First-principles data

Task: estimate the r²SCAN+rVV10 result for BiCdO2Br (Amm2, no. 38).
Answer: unit cell volume (10 atoms) 198.6 Å³

Task: estimate the PBEsol result for cesium tin antimonide (CsSnSb) (R3m, no. 160).
Answer: volume of the conventional unit cell (hexagonal axes) 362.8 Å³, number of formula units Z 3 and volume per atom 40.31 Å³